Crystal  Theory  Remark  Result
cubic TiRu(111) on top of tetragonal CuAl2(110)  r2SCAN+rVV10  -  separation work 4.75 J/m^2; shortest nearest-neighbour distance across the interface 2.34 Å; ΔΦ (film relative to the substrate) -0.22 eV
trigonal SrMg2As2(0001) on top of orthorhombic In4Te3(100)  r2SCAN+rVV10  -  separation work 0.75 J/m^2; shortest nearest-neighbour distance across the interface 2.66 Å; interface dipole Δ -0.40 eV
P21/c As2S3(010) on I-42d CuInSe2(110)  r2SCAN+rVV10  -  separation work 0.336 J/m^2; shortest nearest-neighbour distance across the interface 2.36 Å; interface dipole Δ -0.467 eV
orthorhombic TaIrTe4(001) on top of tetragonal AlGaAs2(100) [zincblende (110)]  r2SCAN+rVV10  this method failed a lab check: work of separation  separation work 0.28 J/m^2